Calculated properties

We ran r2SCAN meta-GGA on Ca2Rh2Zn15 in R-3m, rhombohedral and found that its ⟨q_Bader⟩(Ca) is 1.38 e, its ⟨q_Bader⟩(Rh) is -0.69 e and its ⟨q_Bader⟩(Zn) is -0.09 e.
When Ba2CuAsP in Pmmn, orthorhombic is calculated with r2SCAN+rVV10, the ρλ figure of merit along the worst transport axis is 160 ×10⁻¹⁶ Ω m².
We ran HSE06 hybrid DFT on Ca3Cu2Br8 in C2/m, monoclinic and found that its theoretical energy gap is 4.09 eV.
We ran r2SCAN+rVV10 with HSE06 band edges on iron on the cadmium site in Cd5SeS4 in R3m, rhombohedral (under growth conditions most conducive to the defect, on the 3a site at (0, 0, 0)) and found that its defect formation enthalpy with the Fermi energy at midgap is 0.25 eV.
We ran r2SCAN+D4 on Cs2TeCl4Br2 in I4/mmm, tetragonal and found that its cell volume per atom is 33.6 Å^3/atom.
When C substituting for N (next to 2 Mg and 4 Zr) in MgZr4N5 in I4/m (1 in 15) is calculated with r2SCAN meta-GGA, the a is 7.223 angstrom, the c is 4.541 angstrom, the ⟨dNN⟩ (dopant site, 6-fold coordination) is 2.265 angstrom and the change in cell volume per atom is 0.773 %.
When electrons in BiSb3Te3S3 in Cm, monoclinic is calculated with r2SCAN+SOC (remark: The undoped crystal's own electrons and holes change the coefficient by 10 μV/K or more up to 10¹⁹ per cm³ at 600 K and up to 10¹⁹ at 900 K, and the second set's often at heavier doping and lower temperature too. Those values hang on the gap, and on giving electrons and holes the same relaxation time. r2SCAN usually makes a gap too narrow. HSE06 gives these bands a gap of 0.27 eV), the (S²σ/τ)_max at T = 300 K subject to abs(S) ≥ 100 μV/K is 2.0 ×10¹⁰ W/(m K² s), the (S²σ/τ)_max at T = 600 K subject to abs(S) ≥ 100 μV/K is 7.5 ×10¹⁰ W/(m K² s) and the (S²σ/τ)_max at T = 900 K subject to abs(S) ≥ 100 μV/K is 25 ×10¹⁰ W/(m K² s).
When LaMg3Sb3 in R-3 is calculated with r2SCAN+SOC (remark: The undoped crystal's own electrons and holes change the coefficient by 10 μV/K or more up to 10¹⁸ per cm³ at 900 K, and the second set's often at heavier doping and lower temperature too. Those values hang on the gap, and on giving electrons and holes the same relaxation time. r2SCAN usually makes a gap too narrow. HSE06 gives these bands a gap of 0.97 eV), the ratio of a-axis electrical conductivity to relaxation time at 600 K without doping is 0.0012 ×10¹⁸ per Ω m s, the ratio of a-axis electrical conductivity to relaxation time at 900 K without doping is 0.043 ×10¹⁸ per Ω m s, the ratio of c-axis electrical conductivity to relaxation time at 600 K without doping is 0.0013 ×10¹⁸ per Ω m s and the ratio of c-axis electrical conductivity to relaxation time at 900 K without doping is 0.038 ×10¹⁸ per Ω m s.
When Mg8PdGa2 in C2/m is calculated with r2SCAN meta-GGA, the real permittivity ε′ at 633 nm is -20 and the imaginary part of the dielectric function at 633 nm is 32.
We ran r2SCAN meta-GGA on AgSeO4 in P-1 (on the lattice of AgSO4) and found that its lowest optical-branch frequency at the BZ center (negative for an imaginary mode) is 64.74 cm-1.
When the 99Ru Mössbauer spectrum of HfTiRu in Amm2 is calculated with r2SCAN meta-GGA, the average isomer shift relative to Ru metal is 0.01 mm/s.
We ran HSE06 hybrid DFT on Ti2Sn2S5Se3 in Cm, monoclinic and found that its theoretical largest gap near EF is 0.567 eV and its theoretical energy separation between the highest filled and lowest empty states is 0.567 eV.
We ran r2SCAN meta-GGA on Mg2Pt in I4/mcm and found that its resistivity ρa at T = 300 K is 9.1 uOhm cm and its resistivity parallel to c at 300 K is 16 uOhm cm.
We ran r2SCAN+rVV10 shifted to the HSE06 gap on Tl3Ba2USe6 in C2/m and found that its theoretical absorption onset relative to the band gap is 0.20 eV, its E_onset (direct absorption, α = 10/μm) is 2.48 eV, its α_direct at λ = 589 nm is 1.7 per μm and its ideal solar conversion efficiency of a 0.5 micron thick PV cell without phonon-assisted absorption is 19.1 %.
When MgCuAgSnTe4 in P222 (1 + 1 superlattice) is calculated with r2SCAN meta-GGA, the volumetric mass density is 5.405 g/cm³, the ⟨dNN⟩ is 2.667 angstrom, the a is 6.240 angstrom, the b-axis lattice constant is 6.295 angstrom, the c is 6.451 angstrom and the average distance between Cu and its 4 nearest neighbours is 2.590 angstrom.
When MgZn5 in Cmmm, orthorhombic is calculated with r2SCAN meta-GGA, the unscreened intraband plasma energy is 9.34 eV, the lowest of the three principal unscreened plasma energies is 8.73 eV, the lowest plasmon excitation energy is 11.92 eV, the −ε′/ε″ (633 nm) is 2.9, the total solar absorptance of an opaque surface is 11 % and the daylight transmission at 10 nm thickness is 20 %.